Calculated properties

Formula & Space group & Case & experimental value & Method & Remark & Computed band gap [eV] \\
\hline
Cs2ThPu3O12 & C2/m & - & - & r2SCAN & - & 0.60 \\
Sr$_{5}$Sb$_{2}$OS & P4/mmm & - & - & HSE06 & - & 1.59 \\
ZnErTlS$_{3}$ & Cmcm & - & - & HSE06 & 4f levels left out & 3.07 \\
MoLu$_{3}$O & R$\bar{3}$c & - & - & PBEsol & - & 0.00 \\
Ni$_{2}$WTi$_{3}$ (101) surface & P4/mmm & t$_{film}$ = 11.7 Å & - & HSE06 & - & 0.00 \\
B5N4P & I-4 & - & - & SOGGA11-X & - & 6.23 \\
AlAu$_{3}$La$_{3}$ & C2/m & - & - & r2SCAN & - & 0.00 \\
GaMnCr$_{4}$ & C2/m & - & - & HSE06 & - & 0.00 \\
Hg$_{3}$MgSeTe$_{3}$ & R3m & ε$_{biax}$ = -0.8% in the (0001) plane & - & HSE06 & - & 0.19 \\
AlRu$_{4}$Ti$_{5}$ (110) surface & P4/mmm & t$_{film}$ = 6.5 Å & - & HSEsol & - & 0.00 \\
alpha-cristobalite GeO2 & P41212 & - & GeO2 (rutile, P42/mnm): optical gap 5.35 eV (direct-allowed transition) & r2SCAN & - & 4.20 \\
MoTa$_{2}$Se$_{4}$Te$_{2}$ & P3m1 & -1.2% uniaxial strain parallel to [11$\bar{2}$0] & - & HSE06 & - & 0.00 \\